Computed values

Experiment gives Ti on ZnS a Schottky barrier for electrons of 1.1 eV (300 K). Within r2SCAN+rVV10 with HSE06 band edges, a hexagonal Ti(10-11)/cubic ZnS(110) Schottky contact (remark: this method failed a lab check: a barrier's change between two metals on one substrate) is found to have an electron barrier height of 1.00 eV and a hole barrier height of 2.40 eV.
Within r2SCAN+rVV10 with HSE06 band edges, the single-layer SnS2/Ni(111) interface (remark: the sheet didn't stay whole; this method failed a lab check: a barrier's change between two contacts, against spectra) is found to have an electron barrier height of 0.325 eV and a hole barrier height of 2.14 eV.